| compound | symmetry | method | remark | magnetic moment per atom [μ_B/atom] |
|---|---|---|---|---|
| tetragonal Ca2LaTi2O7 | I4/mmm, No. 139 | r2SCAN+U | - | 0.0 |
| cubic Laves phase ZrCr2 | - | hybrid DFT (HSE06) | in its own antiferromagnetic order | 0.0 |